Simulation summary

Formula  Symmetry  Case  Theory  Remark  Result
AuTaBr6  R-3  at 8 GPa  PET-OMAD-S+D3(BJ) (machine-learned potential)  -  average volume per atom 22.4 Å3/atom
Li2LaYS4  I-4m2  on the lattice of Li2YLuS4  r2SCAN  -  ⟨dNN⟩ 2.682 Å; avg. NN distance at the La site (6 neighbors) 2.745 Å
GaAl3BP5  R3m  +1% biaxial strain in the (0001) plane  r2SCAN+rVV10  -  E(ε) − E(0) 2.377 meV per atom; avg. in-plane stress (+ = tension) 2.012 GPa
ZrCo4B4  P42/n  -  Meep, on r2SCAN  -  WGP ER (λ = 365 nm) 26.8 dB; wire-grid transmission for the passed polarisation at 365 nm 65 %
BaCrSeO6  C2  -  r2SCAN  -  elastic stiffness C44 36.0 GPa; elastic stiffness C55 39.8 GPa; elastic stiffness C66 42.0 GPa; elastic stiffness C15 19.7 GPa; elastic stiffness C25 -19.2 GPa; elastic stiffness C35 2.7 GPa
In4P2AsSb  Cm  neutral interstitial copper atom (Cu_{i}), 32-atom cell  HSE06  -  computed largest gap near EF 0.277 eV; computed ε(lowest unoccupied) − ε(highest occupied) 0.000 eV
zinc-blende SiGe  F-43m  B on Si's site next to interstitial O, an ordered alloy  HSE06  at or just beyond a band edge in HSE06  trap level Et − Ev (-/+) -0.07 eV; trap depth Ec − Et (-/+) 1.16 eV
La3TiP5  P63/mcm  -  r2SCAN  metallic, and in good metals electrons carry most of the heat  Pugh's ductility index (B/G) 1.76; longitudinal wave velocity 5.12 km s⁻¹; transverse acoustic velocity 2.91 km s⁻¹; Debye sound velocity vD 3.24 km s⁻¹; Debye temperature θD 347 K; minimum lattice thermal conductivity κ_min 0.79 W/m·K
P42/nmc ZrO2(101) on C2/m AlNbO4(001)  -  -  r2SCAN+rVV10 with HSE06 band edges  -  valence band lineup (ZrO2 measured from AlNbO4) -0.16 eV; conduction band lineup (ZrO2 measured from AlNbO4) 0.41 eV
Al7NP6  I-4m2  -  r2SCAN+rVV10  -  harmonic average of the effective mass of holes over crystal directions 0.395 m0
Ba4AgGa5Se12  P-4  -  r2SCAN+rVV10  -  Bader volume averaged over Ag sites 19.6 Å³; Bader volume averaged over Ba sites 27.3 Å³; Bader volume averaged over Ga sites 14.2 Å³; Bader volume averaged over Se sites 34.4 Å³
Pb2Cu(BO3)2  P21/c  -  r2SCAN  -  average volume per atom 12.7 Å3/atom
BaCaVF6  P-31c  -  r2SCAN+SOC  -  orbital contribution to the V magnetic moment with spins oriented along the c axis -0.026 μ_B; V orbital magnetic moment (spin quantization axis along [1 −1 0]) -0.026 μ_B
Hg2SBrCl  C2/m  -  r2SCAN+rVV10  -  average electron effective mass 0.30 m0
Cd2As3P  C2  -  r2SCAN  -  max. Γ phonon freq. (computed cell) 363.6 1/cm; enthalpy of mixing ΔH_mix from the I4122 end members CdAs2 and CdP2 11.75 meV per atom
RbCr3S5  C2/m  at 300 K  r2SCAN  -  lattice contribution to the thermal conductivity parallel to a 2.9 W/m·K; b-axis lattice thermal conductivity 11 W/m·K; lattice thermal conductivity along the c axis 4.6 W/m·K